Computed values

formula; symmetry; case; theory; spectral width of the emission at T = 300 K (e⁻ capture, initial q = 0) [eV]
ordered In₀.₂₅Al₀.₇₅N; Cm; v(In); r2SCAN with HSE06 band edges; 0.45